Calculated properties

[DFT (r2SCAN)] FeSi3 (space group P21/m): colour CIELAB (L*) = 74, colour CIELAB (a*) = 2, colour CIELAB (b*) = -2, colour CIELAB (C*) = 2
[PBEsol+DMFT at 600 K with a fixed double counting] Fe3Al2Sn4 (space group Cmcm): magnetic ions' share of the states at the poorer edge of the gap by DMFT, taken as 0 if there is no gap or a wide band sets it = 0.00 %
[DFT (r2SCAN)] SrPd3Zn9 (space group C2/m, No. 12): reflectance (450 nm) = 61 %, reflectance (550 nm) = 70 %, reflectance (633 nm) = 74 %, reflectance (650 nm) = 75 %
[r2SCAN+rVV10] K2TiOSe2 (space group C2/m): hole mass (along b) = 1.0 m_e, hole mass (at 10° from the normal to the bc plane) = 3.9 m_e, hole mass (at 10° from c) = 7.8 m_e
[r2SCAN + SOC] CsVCl3 (space group P63/mmc): magnetic anisotropy constant = -0.062 MJ/m³, magnetic anisotropy energy = -0.052 meV per magnetic atom
[hybrid DFT (HSE06)] CsKRhF6 (space group P312): calculated least direct gap = 2.39 eV
[DFT (r2SCAN)] Cr2Rh5Ir (space group Amm2, No. 38), 193Ir Mössbauer effect: isomer shift against Ir metal (Ir) = 0.99 mm/s
[r2SCAN+rVV10] R-3m PdCoO2(0001) on Ibam SiS2(100): shortest distance across = 2.19 Å, interface dipole = -0.50 eV
[DFT (r2SCAN)] IrPt2Zn3 (space group Cmmm, No. 65): permittivity at 633 nm (ε1) = -4.8, permittivity at 633 nm (ε2) = 20
[r2SCAN with the coupling to phonons] Ti2MoC2N (space group R-3m, No. 166): Sommerfeld coefficient γ in r2SCAN, with any correction for spin-orbit coupling = 3.97 mJ/(mol K²)
[r2SCAN+U and HSE06] HfV3O9 (space group Cc, No. 9): largest longitudinal e = 0.23 C/m², largest longitudinal d = 3.5 pC/N, largest shear d = 4.6 pC/N, size of hydrostatic d = 4.6 pC/N, largest longitudinal g = 31.6 mV m/N, largest thickness coupling k2 = 0.8 %
[DFT (r2SCAN)] RbMgGaF6 (space group Imma, No. 74): electron density of states mass = 0.55 m_e, effective density of conduction states at 300 K = 1e+19 per cm³, distance to the next conduction band = 3.07 eV, hole mass = 7.9 m_e, hole density of states mass = 12 m_e, effective density of valence states at 300 K = 1e+21 per cm³
[DFT (r2SCAN)] LaAuGe2 (space group Cmcm, No. 63): mean Bader basin volume (La) = 23.2 Å³, mean Bader basin volume (Au) = 24.0 Å³, mean Bader basin volume (Ge) = 21.0 Å³
[PBEsol+DMFT at 600 K] Ba8Mo8O23 (space group I4/mmm, No. 139), double counting: following, bands: pbesol, kelvin: 600: magnetic ions' share of the states at the poorer edge of the gap by DMFT, taken as 0 if there is no gap or a wide band sets it = 0.00 %
[DFT (r2SCAN)] CdSnSTe (space group I-4m2, No. 119): formation energy = -0.4 eV/atom
[DFT (r2SCAN)] CsCl-type iron rhodium: bulk modulus = 221 GPa
[r2SCAN+rVV10] hexagonal BN(0001) with an orthorhombic Bi2TeO6(111) overlayer: work of separation = 0.352 J/m², shortest distance across = 2.56 Å, interface dipole = 0.357 eV
[DFT (r2SCAN)] Ti3Mn2Pt (space group P4/mmm, No. 123): net magnetic moment = 0.0 μB/atom
[hybrid DFT (HSE06)] CaGa2SiN4 (space group I-42m, No. 121), neutral point defect V(Si), 32-atom cell, from the pure elements: formation energy = 11.4 eV
[DFT (r2SCAN)] jeppeite (potassium hexatitanate): electron mass (along b) = 5.0 m_e, electron mass (at 3° from a) = 7.2 m_e, electron mass (at 3° from the normal to the ab plane) = 19 m_e
[hybrid DFT (HSE06)] ordered TiRhSb0.5As0.5 (space group Pm, No. 6), point defect C(As), site 1a at 0.25 0 0.24: transition level above valence band (+1/0) = 0.17 eV, transition level below conduction band (+1/0) = 1.32 eV, transition level above valence band (0/-1) = 0.23 eV, transition level below conduction band (0/-1) = 1.26 eV
[r2SCAN with HSE06 band edges] Na2BeB2O5 (space group C2/c, No. 15), point defect Al(Be), in the growth that favours it most: formation energy with Fermi level in mid gap = -0.24 eV
[r2SCAN+rVV10] CsCeCuS3 (space group Cmcm, No. 63): mean on site force constant (Cs) = 33 N/m, mean on site force constant (Ce) = 185 N/m, mean on site force constant (Cu) = 72 N/m, mean on site force constant (S) = 104 N/m
[DFT (r2SCAN)] ScMnGa (space group P63/mmc, No. 194): quadrupole coupling size (Mn) = 49.4 MHz, highest NQR line (Mn) = 14.7 MHz, field gradient Vzz (Ga) = 8.33 ×10²¹ V/m², field gradient's asymmetry (Ga) = 0.17, quadrupole coupling size (Ga) = 34.5 MHz, highest NQR line (Ga) = 17.3 MHz